Computed values

Ag2MgGeSe4 (I-4) by AMSET without the carriers' screening of phonons (r2SCAN's bands fitted to HSE06's, with spin-orbit coupling) -> μp at 300 K from AMSET 28 cm² V⁻¹ s⁻¹, AMSET power factor S²σ at optimal hole doping at 300 K 4.7 μW/(cm K²), thermoelectric power from AMSET for 10¹⁹ holes/cm³ at 300 K 288 μV K⁻¹, dimensionless figure of merit at 300 K, optimized over hole concentration, for an assumed phonon thermal conductivity 0.11, AMSET-calculated p-type mobility at 300 K along the axis with the second-highest mobility 21 cm² V⁻¹ s⁻¹, hole POP scattering rate at 300 K (undoped crystal) 66.6 per ps